DFT results

| Compound | Symmetry | Functional | Remark | Energy relative to the F-43m ordering [meV per atom] |
|---|---|---|---|---|
| tetragonal BaSrZrTaO6 | P4_2/mmc | HSE06 | doubtful: it includes the strain energy of another functional's geometry | -2.261 |